{"formula": "Sr2DyNbO6", "sg": "P21/c", "case": "O vacancy, site 4e at 0.18 0.02 0.27, in the growth that favours it most", "xc": "r²SCAN with HSE06 band edges", "remark": "further charges may be stable", "E_form at the VBM (q = +2) [eV]": -6.02, "E_form at the VBM (q = +1) [eV]": -2.47, "E_form at the VBM (q = 0) [eV]": 1.90}
{"formula": "Al2Ge2O7", "sg": "C2/c", "case": "Co on Al's site, in the growth that favours it most", "xc": "r²SCAN with HSE06 band edges", "remark": "further charges may be stable", "E_form at the VBM (q = -1) [eV]": 4.38}